## BaNiIn6 [P4/mmm]
DFT (r2SCAN) results
abs. cross section per particle volume (small sphere in water, 400–700 nm): 12 μm²/μm³
abs. cross section per particle volume (small sphere in water, 700–1350 nm): 5.7 μm²/μm³

## Sr2CaNAs [Imma], bismuth-for-arsenic substitution (Bi_As), 1 in 8
optPBE-vdW results
remark: doubtful: it includes the strain energy of another functional's geometry
substitution energy: 0.38 eV